Sb in place of Si at the interface of MoSi2(001) on Si(110) (0.8×10¹⁴ per cm²) was studied in DFT (r2SCAN) (remark: the contact is strongly strained; the reference site may not be converged; an idealized interface; this method failed its lab check), where its interface segregation energy E_seg with respect to bulk Si equals -0.90 eV and its E_seg (relative to bulk MoSi2) equals -1.79 eV.
CsHgN in C2/m was studied in hybrid DFT (HSE06), where its size of the largest magnetic moment inside any nitrogen atomic sphere equals 0.12 μ_B.